Computed values

Mo5Sc (C2/m, no. 12) was studied in r2SCAN, where its spectral width of the hyperbolic regime equals 0.00 eV and its mean imaginary dielectric constant ε₂ due to interband transitions at wavelengths of 800 to 2500 nm equals 52.